Simulation summary

At the r2SCAN meta-GGA level, monoclinic Mg4ScLa (Cm, #8) shows a Drude plasma frequency of 3.02 eV, a root mean square (RMS) electron velocity on the Fermi surface of 3.66 ×10⁵ m/s, a ρ0 × λ of 21.5 ×10⁻¹⁶ Ω m², a lowest plasma frequency ωp of 1.92 eV, a plasma frequency along the direction where it is highest of 3.84 eV and a ρ × λ (best axis) of 13.5 ×10⁻¹⁶ Ω m².
According to r2SCAN+rVV10 with HSE06 band edges, the P-3m1 CaZn2P2(10-11)/Pm-3m SrTiO3(100) heterointerface has a valence-band edge of CaZn2P2 above that of SrTiO3 of 3.12 eV and a conduction-band edge of CaZn2P2 above that of SrTiO3 of 1.28 eV.
According to HSE06 hybrid DFT, a platinum atom occupying an aluminum site in amorphous Zr18.18Al18.18O63.64 (remark: this method failed its lab check; a learned potential made the glass) has a standard deviation of the (+1/0) charge transition level above the VBM across sites of 0.81 eV, a standard deviation of the (0/-1) charge transition level above the VBM across sites of 0.47 eV, a standard deviation of the (-1/-2) charge transition level above the VBM across sites of 0.62 eV, a standard deviation of the (-2/-3) charge transition level above the VBM across sites of 0.75 eV, a standard deviation of the (+1/-1) charge transition level above the VBM across sites of 0.56 eV and a standard deviation of the (-1/-3) charge transition level above the VBM across sites of 0.65 eV.
At the HSE06 hybrid DFT level, a tin atom occupying an indium lattice site in tetragonal ordered CuIn0.5Al0.5Te2 (I-42m, #121) shows an E(+1/0) - E_VBM of 0.65 eV, an E_CBM - E(+1/0) of 0.54 eV, an E(0/−1) - E_VBM of 0.97 eV and an E_CBM - E(0/−1) of 0.23 eV.